{"formula": "MgAgAs-type LuPtSb", "xc": "r2SCAN", "enthalpy of formation [eV atom⁻¹]": -1.3}
{"formula": "monoclinic La8Mg3", "sg": "C2/m", "xc": "r2SCAN", "enthalpy of formation [eV atom⁻¹]": -0.1}
{"formula": "orthorhombic ZrAu2", "sg": "Cmmm", "xc": "rev-vdW-DF2", "remark": "doubtful: it includes the strain energy of another functional's geometry", "enthalpy of formation [eV atom⁻¹]": -0.6}
{"formula": "rhombohedral HfNb2WC3", "sg": "R3m", "xc": "SOGGA11", "enthalpy of formation [eV atom⁻¹]": -0.8}